DFT results

| crystal | space group | system | functional | surface energy γ [J/m^2] |
|---|---|---|---|---|
| Ba12CaAu7 | R-3 | (3-1-21) surface | r2SCAN meta-GGA | 0.4 |
| La3BiTe2 | Cmmm | (100) surface | r2SCAN meta-GGA | 0.5 |